Calculated properties

When a S self-interstitial in InAsS3 in Cmc21 is calculated with HSE, the (+2/0) level relative to the valence band maximum is 0.58 eV and the (+2/0) level's depth below the conduction band minimum is 0.92 eV.
We ran r²SCAN on a defect pair of an interstitial H atom and Ca-site La in fluorite CaF2 (remark: the host may rearrange around La_Ca–H_i(-1); the host may rearrange around La_Ca–H_i(-2)) and found that its (−1/−2) level relative to the valence band maximum is 8.25 eV.